Q: What does PET-MAD-S 1.6 (machine-learned potential) give for CsRbCa$_{2}$Bi$_{2}$ in P4mm, tetragonal?
A: The unit cell volume is 265.2 Å³ and the number of formula units Z is 1.

Task: estimate the r2SCAN+rVV10 result for Rb$_{2}$(OH)I in P4mm, tetragonal.
Answer: unit cell volume 152.9 Å³ and number of atoms in the cell 5

Task: estimate the r²SCAN result for Sr$_{4}$Zn$_{3}$In in Pmm2, orthorhombic.
Answer: unit-cell volume 260.3 Å³, number of formula units Z 1 and volume per atom 32.54 Å³

Q: What does PBEsol give for Mg$_{4}$Sc$_{4}$ZnCu in Cmmm, orthorhombic (remark: doubtful: it relaxed to a cell whose proportions differ from the given one's by over 8%)?
A: The volume of the conventional unit cell is 411.8 Å³ and the number of atoms in the cell is 20.

Task: estimate the r²SCAN result for La$_{2}$Fe$_{2}$SiGe$_{3}$ in Pm, monoclinic.
Answer: conventional cell volume 150.5 Å³, number of atoms in the cell 8 and volume per atom 18.81 Å³

Q: What does HSE06 give for MgInGa4O8 in F-43m?
A: The volume of the conventional unit cell is 623.7 Å³ and the number of atoms in the cell is 56.

Task: estimate the PBEsol result for beta-cesium lead bromide.
Answer: unit cell volume (Z = 2) 392.2 Å³

Q: What does PBEsol give for L12 scandium trialuminide?
A: The conventional cell volume (4 atoms) is 67.33 Å³.

Task: estimate the PBEsol result for Ba$_{4}$Mg$_{4}$Ag$_{4}$AlGa$_{3}$ in R3m, rhombohedral.
Answer: unit-cell volume (hexagonal axes, 48 atoms) 1327 Å³ and volume per atom 27.65 Å³

Q: What does r²SCAN give for CsRbSc$_{4}$Hf$_{6}$N$_{12}$ in P2/m, monoclinic?
A: The cell volume is 314.6 Å³, the number of formula units Z is 1 and the volume per atom is 13.11 Å³.

Task: estimate the PBEsol result for Gd$_{2}$BiO$_{2}$ in I4/mmm, tetragonal.
Answer: cell volume V (10 atoms) 202.1 Å³

Q: What does LAK give for PbFCl-type zirconium oxysulfide?
A: The cell volume V (Z = 2) is 85.15 Å³ and the volume per atom is 14.19 Å³.